Simulation summary

Pb₂HgSn₃Se₆ (#12), -1% uniaxial strain parallel to [010]
functional: PET-MAD-S 1.6 (machine-learned potential)
remark: without LO-TO splitting
maximum zone-center phonon frequency (no LO-TO splitting): 196 cm^-1

CaScAlSiO₆ (#5)
functional: r²SCAN
remark: without LO-TO splitting
maximum zone-center phonon frequency (no LO-TO splitting): 972 cm^-1

C₆H₁₂N₆O₁₀Zn (#2)
functional: r2SCAN+rVV10
remark: without LO-TO splitting
maximum zone-center phonon frequency (no LO-TO splitting): 3641 cm^-1

Sr₂RuGa (#160), +0.75% equibiaxial strain in (0001)
functional: GGA-PBEsol
remark: without LO-TO splitting
maximum zone-center phonon frequency (no LO-TO splitting): 239 cm^-1